DFT-r2SCAN gives ilmenite-type MnO₃Zn a magnetic moment of 3.0 μB/formula unit.
DFT-PBE predicts that Cs₂Ge₂Se₅Si (space group P4̄2₁m, tetragonal) has a net moment of 0.00 μB per formula unit.